DFT results

When Zn2BeBa3Si3 in P-62m, #189 is calculated with r²SCAN, the unit cell volume (Z = 1) is 232.8 Å³ and the volume per atom is 25.87 Å³.

We ran r2SCAN+rVV10 on Bi2PbK in P4/mmm, #123 and found that its cell volume V (4 atoms) is 125.9 Å³.

When Sn4Ga2Mn6Zr in P6/mmm, #191 is calculated with r²SCAN, the unit cell volume is 233.5 Å³ and the number of formula units Z is 1.

When Zr2SrPbO6 in Pmm2, #25 is calculated with r²SCAN, the conventional cell volume is 145.0 Å³ and the number of formula units Z is 1.

When CdLiNaO2 in P3m1, #156 is calculated with AM05, the cell volume is 63.61 Å³, the number of formula units Z is 1 and the volume per atom is 12.72 Å³.

We ran MEAM (force field) on L10 PtV and found that its unit cell volume is 28.05 Å³, its number of atoms in the cell is 2 and its volume per atom is 14.02 Å³.

When Zr3Si3N8 in P-6, #174 is calculated with MACE-MPA-0 (machine-learned potential), the cell volume V (14 atoms) is 189.6 Å³ and the volume per atom is 13.54 Å³.

When wurtzite GaAs in P63mc is calculated with LDA, the volume of the unit cell (4 atoms) is 89.84 Å³.

We ran LDA on TiCdRb2O4 in I-4, #82 and found that its unit cell volume is 277.4 Å³ and its number of formula units Z is 2.

We ran r2SCAN+D3(BJ) on ZnTiSc2N in P4/mmm, #123 and found that its volume of the conventional unit cell (5 atoms) is 77.21 Å³.

We ran r2SCAN+rVV10 on YKCl4 in P2/c, #13 and found that its unit cell volume is 353.6 Å³ and its number of formula units Z is 2.

We ran vdW-DF3-opt2 on K2Au2SnS4 in P-1 and found that its cell volume is 477.0 Å³ and its number of formula units Z is 2.